## Zr4Sn2CN (space group P-3m1, no. 164)
r2SCAN results
energy above the ground-state hull: 28 meV atom⁻¹
energy of cohesion: 6.26 eV atom⁻¹
N(EF): 0.35 per eV per atom
band-structure Sommerfeld coefficient γ_band: 6.56 mJ/(mol K²)
calculated density: 7.38 g/cc
ΔEf with SOC: -1.049 eV atom⁻¹